| Compound | Method | Result |
|---|---|---|
| W2C(101) covered by Ga(010) | r2SCAN+rVV10 | interfacial cleavage energy 3.07 J/m2; θc 0 degrees; interfacial spacing d 1.63 Å |
| rhombohedral NiTiO3(0001) covered by hexagonal CdSe(0001)B, fit 2 | r2SCAN+rVV10 | work of separation (WoS) 0.980 J/m2; shortest interatomic distance across the interface 2.29 Å; dipole-induced potential shift at the interface -0.281 eV |